{"formula": "Fe1 Ge1 Ni6", "sg": "P4/mmm, #123", "xc": "DFT-r2SCAN", "energy above hull [meV/atom]": 16, "cohesive energy [eV/atom]": 4.73, "states at Fermi level [per eV per atom]": 0.59, "unenhanced Sommerfeld coefficient [mJ/(mol K²)]": 11.20, "density [g/cm³]": 9.09}
{"formula": "Ca2MgPt4Ga3", "sg": "P-4m2", "xc": "DFT-r2SCAN", "energy above hull [meV/atom]": 3, "cohesive energy [eV/atom]": 4.67, "states at Fermi level [per eV per atom]": 0.35, "unenhanced Sommerfeld coefficient [mJ/(mol K²)]": 8.3, "density [g/cm³]": 9.65, "formation energy with spin-orbit coupling [eV/atom]": -0.926}
{"formula": "Cr1 Cu4 Li3 O8", "sg": "C2/m, #12", "xc": "r²SCAN+U", "energy above hull [meV/atom]": 59, "states at Fermi level [per eV per atom]": 0.31, "unenhanced Sommerfeld coefficient [mJ/(mol K²)]": 11.5, "density [g/cm³]": 5.17}
{"formula": "Ca2Pt4Ge3P", "sg": "P-4m2", "xc": "DFT-r2SCAN", "energy above hull [meV/atom]": 70, "cohesive energy [eV/atom]": 5.03, "states at Fermi level [per eV per atom]": 0.43, "unenhanced Sommerfeld coefficient [mJ/(mol K²)]": 10.1, "density [g/cm³]": 9.92, "formation energy with spin-orbit coupling [eV/atom]": -0.817}
{"formula": "Hf1 Pt6 Sc5", "sg": "Immm, #71", "xc": "DFT-r2SCAN", "energy above hull [meV/atom]": 42, "cohesive energy [eV/atom]": 6.31, "states at Fermi level [per eV per atom]": 0.65, "unenhanced Sommerfeld coefficient [mJ/(mol K²)]": 18.5, "density [g/cm³]": 12.17, "formation energy with spin-orbit coupling [eV/atom]": -1.239}
{"formula": "Al9 Sc2 Ti1", "sg": "P4/mmm, #123", "xc": "DFT-r2SCAN", "energy above hull [meV/atom]": 12, "cohesive energy [eV/atom]": 4.21, "states at Fermi level [per eV per atom]": 0.30, "unenhanced Sommerfeld coefficient [mJ/(mol K²)]": 8.6, "density [g/cm³]": 3.19}
{"formula": "Pd2 Pt4 Ta1", "sg": "C2/m, #12", "xc": "DFT-r2SCAN", "energy above hull [meV/atom]": 59, "cohesive energy [eV/atom]": 5.99, "states at Fermi level [per eV per atom]": 0.71, "unenhanced Sommerfeld coefficient [mJ/(mol K²)]": 11.76, "density [g/cm³]": 18.17, "formation energy with spin-orbit coupling [eV/atom]": -0.425}
{"formula": "V1 W2", "sg": "I4/mmm, #139", "xc": "DFT-r2SCAN", "energy above hull [meV/atom]": 0.0, "cohesive energy [eV/atom]": 6.97, "states at Fermi level [per eV per atom]": 0.43, "unenhanced Sommerfeld coefficient [mJ/(mol K²)]": 3.03, "density [g/cm³]": 15.52, "formation energy with spin-orbit coupling [eV/atom]": -0.083}